DFT results

Within MACE-MPA-0 (machine-learned potential), Co1 O6 Sn2 Zn1 (space group R3) is found to have a volume of the unit cell (hexagonal axes, 30 atoms) of 357.3 Å³.
Within PBEsol, ordered MgS₀.₆Se₀.₄ (space group Cm) is found to have a volume of the unit cell of 478.1 Å³ and a number of atoms in the cell of 20.
Within PBE, Ge1 Mo1 Si5 W2 (space group P1) is found to have a volume of the unit cell of 125.1 Å³ and a number of atoms in the cell of 9.
Within r2SCAN+rVV10, C₁₂H₁₂N₄O₈P₂Zn₂ (space group P2₁/c) is found to have a volume of the unit cell of 771.2 Å³ and a number of formula units Z of 2.
Within r²SCAN, vanadium diarsenide (space group C2/m) is found to have a volume of the unit cell (12 atoms) of 192.0 Å³.
Within WC, AuAsTe4 (space group C2/m) is found to have a volume of the unit cell of 322.6 Å³ and a number of formula units Z of 2.
F6 Ni1 Sr1 (space group R3̄m) was studied in PET-OMAD-S (machine-learned potential), where its volume of the unit cell (hexagonal axes, Z = 3) equals 289.6 Å³ and its volume per atom equals 12.07 Å³.
Within PET-OMat-S (machine-learned potential), C14 Laves phase LuRe₂ is found to have a volume of the unit cell (Z = 4) of 218.9 Å³.
Within rVV10, S1 Se5 Sn2 Zr1 (space group P3m1) is found to have a volume of the unit cell (9 atoms) of 236.8 Å³.
Cu2 Se4 Zn1 Zr1 (space group I4̄2m) was studied in PET-MAD-S 1.6 (machine-learned potential), where its volume of the unit cell (Z = 2) equals 368.3 Å³.
gamma-zinc phosphate was studied in r²SCAN, where its volume of the unit cell equals 319.0 Å³, its number of formula units Z equals 2 and its volume per atom equals 12.27 Å³.
Ag1 Cs2 F6 Ga1 (space group Fm3̄m) was studied in r2SCAN+D3(BJ)-ATM, where its volume of the unit cell (40 atoms) equals 673.3 Å³.